Computed values

At the r2SCAN+D3(BJ) level, Hf2S2SeTe (Cm) shows a unit cell volume (24 atoms) of 607.2 Å³.
According to r2SCAN, zinc blende gallium nitride has a unit cell volume of 91.51 Å³, a number of atoms in the cell of 8 and a volume per atom of 11.44 Å³.
At the PBE level, InAl3PAs3 (Pmm2) shows a unit cell volume of 193.4 Å³ and a number of formula units Z of 1.
According to PBEsol, Rh2Pt (P-3m1) has a unit cell volume of 42.08 Å³ and a number of formula units Z of 1.